r²SCAN run on Ti8CN4 in No. 166, (0001) surface plane, outermost layer half a layer of C, subsurface 4 Ti finished: direction-averaged surface stress (tensile positive) = 1.0 N/m
r²SCAN run on NaCu2Se2O10H2 in No. 12 finished: bulk elastic modulus = 48 GPa
PBEsol run on chalcopyrite MgSiP2, +0.75% shear strain between [100] and [001] (remark: doubtful) finished: ε(0) = 11.4
Stillinger-Weber (force field) run on Zn3CdTe4 in No. 115, +0.8% biaxial strain in the (001) plane finished: volume = 29.9 Å³ per atom
r²SCAN with HSE06 band edges run on Bi6SeO12 in R-3, N on O's site, site 18f at 0.04 0.16 0.89 finished: unpaired electron number in the q = +3 state = 0.00, unpaired electron number in the q = +2 state = 1, unpaired electron number in the q = +1 state = 0.00, unpaired electron number in the q = 0 state = 1, unpaired electron number in the q = -1 state = 0.00
rVV10 run on HfPt2S2Se4 in C2/m, sheet, 2 layers finished: energy of cleavage = 0.43 J/m^2
r²SCAN+rVV10 run on Be2SiTe4 in No. 82, temperature: 300 finished: LTC in the direction of easiest heat flow at room temperature from the phonon Boltzmann equation at the r2SCAN level = 12.18 W m⁻¹ K⁻¹, isotopically pure average lattice thermal conductivity at room temperature (r2SCAN, BTE) = 12.70 W m⁻¹ K⁻¹, four-phonon contribution to the total scattering rate of heat-carrying phonons at room temperature (BTE, r2SCAN) = 5.6 %, phonon mean-free-path at a normalised accumulated thermal conductivity of 0.5 at room temperature (Peierls–Boltzmann equation, r²SCAN) = 70.8 nm, κL along a at room temperature (BTE, r2SCAN) = 12.18 W m⁻¹ K⁻¹, BTE-calculated b-direction phonon thermal conductivity κph at room temperature in r2SCAN = 12.18 W m⁻¹ K⁻¹
r²SCAN+rVV10 run on ZnAg2GeTe4 in No. 82 finished: average Ag Bader charge = 0.14 e, average Zn Bader charge = 0.57 e, average Ge Bader charge = 0.47 e, average Te Bader charge = -0.33 e
r²SCAN run on ScCsS2 in No. 194, -1.5% uniaxial strain along [1-100] finished: E_strained − E_unstrained = 1.432 meV atom⁻¹, longitudinal stress in uniaxial tension (+) or compression (−) = -1.185 GPa
HSE06 run on perovskite TiHgO3 in No. 167 finished: theoretical Eg = 2.86 eV
PET-OMAD-S (machine-learned potential) run on SnRh2Y in No. 139 finished: lowest optical phonon frequency at Γ (imaginary shown as negative) = 120.3 cm^-1
r²SCAN run on Cu2YLaGe2 in No. 164 finished: average La Bader charge = 1.54 e, average Y Bader charge = 1.75 e, average Cu Bader charge = -0.45 e, average Ge Bader charge = -1.19 e
r²SCAN run on VNiZn in Pmmn finished: V–Ni nearest-neighbor distance = 2.49 Å, Ni–Zn nearest-neighbor distance = 2.51 Å
r²SCAN+rVV10 run on Al2P4S13 in No. 2 finished: E_f = -0.52 eV atom⁻¹
r²SCAN run on NaCuPuS3 in Cmcm finished: E_hull = 0.0 meV atom⁻¹, cohesive energy of the solid = 4.26 eV atom⁻¹, calculated density = 5.49 g/cm³, ΔHf (incl. SOC) = -1.426 eV atom⁻¹
r²SCAN run on Ni10ScSr in No. 47 finished: elastic stiffness constant C11 = 293 GPa, elastic stiffness constant C12 = 99.8 GPa, elastic stiffness constant C13 = 85.6 GPa, elastic stiffness constant C22 = 225 GPa, elastic stiffness constant C23 = 102 GPa, elastic stiffness constant C33 = 221 GPa
PBEsol+SOC run on Ni7Pd3 in No. 187 finished: mean density of states in a window of roughly ±0.4 eV centred on EF = 1.656 states/eV per atom, highest spin moment of any atom = 0.743 μ_B, largest orbital moment magnitude on any atom = 0.067 μ_B
r²SCAN run on La6Ru2In in C2/m finished: reflectivity (450 nm) = 56 %, reflectivity (550 nm) = 57 %, reflectivity (633 nm) = 56 %, reflectivity (650 nm) = 56 %
HSE06 run on BaSrC2O6 in No. 15 finished: optical permittivity ε_opt = 2.57, index of refraction = 1.60, birefringence magnitude = 0.157, sub-bandgap reflectance = 0.054, electronic polarizability volume = 11.9 Å³ per formula unit
PBEsol run on VCrGeC in P-3m1, face: (0 0 1) finished: weighted surface energy γ̄ (Wulff shape) = 2.05 J/m^2, relative area of the most exposed facet family in the Wulff construction = 36 %, flatness of the Wulff polyhedron = 1, crystal elongation from the Wulff construction = 1.23, sphericity of the Wulff shape = 0.94, formation energy of a 5 nm nanoparticle = -0.180 eV atom⁻¹
r²SCAN+U run on MnCoLa2O6 in No. 12 finished: E_hull = 0.0 meV atom⁻¹, calculated density = 6.87 g/cm³
r²SCAN run on BCT-ZnO finished: magnetic moment = 0.00 Bohr magnetons per atom; vs experimental value: ZnO (P63mc): saturation moment per atom 0.0045 μB (298 K, defect-induced magnetism, 480 nm thick film, maximum versus thickness; bulk is diamagnetic, SQUID magnetometry)
r²SCAN run on AuCuBa6 in No. 163 finished: Ba-site Vzz = -6.83 ×10²¹ V/m², magnitude of the Ba quadrupole coupling constant = 39.0 MHz, highest ν_NQR(Ba) = 19.9 MHz, quadrupole asymmetry parameter for copper = 0.00
r²SCAN, with independent particles run on Sc2HfPt3 in Cmcm finished: film extinction coefficient at 193 nm = 2.26, refractive index n of the film at 193 nm = 1.54, layer thickness d (OD = 3, λ = 193 nm) = 48 nm